Calculated properties

We ran r²SCAN with HSE06 band edges on scheelite-type rubidium periodate (remark: only lower bounds) and found that its p type limit above valence band is 2.32 eV.